{"formula": "KNO3", "sg": "R3m", "xc": "PBE", "calculated band gap Eg [eV]": 3.04}
{"formula": "FeNaN2", "sg": "I-42d", "xc": "r2SCAN", "calculated band gap Eg [eV]": 0.00}
{"formula": "Al2GaP2As", "sg": "P3m1", "case": "at the lattice parameters of InAl2P2As", "xc": "HSE06", "calculated band gap Eg [eV]": 1.99}
{"formula": "Cs2SbF5", "sg": "Cmcm", "xc": "HSE06", "calculated band gap Eg [eV]": 6.26}
{"formula": "rhombohedral NaN3", "case": "under 7.5 GPa pressure", "xc": "PBE0@PBE", "calculated band gap Eg [eV]": 5.73}
{"formula": "MoNbSr2O6", "sg": "I4/m", "xc": "HSE06+D3", "calculated band gap Eg [eV]": 1.23}
{"formula": "ordered AlP0.5As0.5", "sg": "P3m1", "case": "-3% [0001] uniaxial strain, lateral dimensions fixed", "xc": "HSE06@PBE", "calculated band gap Eg [eV]": 2.28}
{"formula": "PbRbSb", "sg": "P63mc", "xc": "HSEsol", "calculated band gap Eg [eV]": 0.63}